[r²SCAN+rVV10] CaIn2As [Amm2]: atomic volume = 25.7 Å^3/atom
[r2SCAN meta-GGA] BiCuO(AsO4) [P-1]: heat of formation = -1.23 eV/atom
[r²SCAN+rVV10] C2/c Bi2Se3O10(100) on Fm-3m MgS(100): work of separation = 0.422 J/m^2, shortest nearest-neighbor distance across the interface = 2.03 Å, interfacial dipole energy = 0.655 eV
[r²SCAN+rVV10] Ge2OBr2 [C2/m]: atomic volume = 27.5 Å^3/atom
[r²SCAN+rVV10] SiO2 (111) (α-cristobalite structure) with a Ru (0001) overlayer: interlayer distance at the interface = 2.00 Å
[r2SCAN meta-GGA] BaWTeO5F2 [P21/c]: ν of the strongest IR band = 605 cm-1, intensity of the strongest infrared line = 1224 km/mol, total infrared absorption intensity = 7913 km/mol, highest polar LO phonon frequency = 939 cm-1
[r2SCAN meta-GGA] Na3MoN3(11-1) surface [Cc]: γ_surf = 0.82 J/m^2
[GGA-PBEsol] GaAl3P3Sb [Cm]: atomic volume = 22.3 Å^3/atom
[r²SCAN+U] Fr2RbV3F12 [R-3] (remark: has imaginary modes): most negative phonon frequency = -27 cm-1, maximum phonon frequency = 661 cm-1, highest zone-center longitudinal optical phonon frequency = 661 cm-1
[r2SCAN meta-GGA] Y2Rh6C [Fm-3m]: elastic shear modulus = 86.2 GPa, modulus of elasticity = 225 GPa, Poisson's ratio = 0.31, calculated density = 9.95 g/cm^3, hydrostatic bulk modulus = 192 GPa, universal anisotropy index (5G_V/G_R + K_V/K_R − 6) = 0.20
[HSE06 hybrid DFT] CaAcMo2O8 [I-4]: calculated minimum vertical gap between the valence and conduction bands = 1.46 eV
[r2SCAN meta-GGA] YMgInGe2 [P3m1]: bulk elastic modulus = 66 GPa
[r2SCAN meta-GGA] TiCoAl [Pnma]: reflectivity at 450 nm = 56 %, reflectivity at 550 nm = 57 %, reflectivity at 633 nm = 61 %, reflectivity at 650 nm = 61 %
[r²SCAN shifted to the HSE06 gap] LiMg2RuH7 [P63/mmc]: direct absorption onset at α = 1 μm⁻¹ = 4.85 eV, calculated optical absorption onset relative to E_g = 0.30 eV, direct absorption onset at α = 10 μm⁻¹ = 5.36 eV, α_direct at λ = 589 nm = 0.00 per μm, ideal PCE at 0.5 μm absorber thickness (direct transitions only) = 0.0 %
[HSE06 hybrid DFT] MgO [Fm-3m], Li–vacancy complex (Li_Mg–Vac_Mg) (remark: the host may rearrange around Li_Mg–v_Mg(+1)): magnetic moment (q = +1) = 2 μ_B
[r2SCAN meta-GGA] ordered Ba0.25Sr0.75NiSi [I4mm], +2.25% isotropic strain within the (100) plane: lowest optical phonon frequency at Γ (imaginary shown as negative) = 61.47 cm-1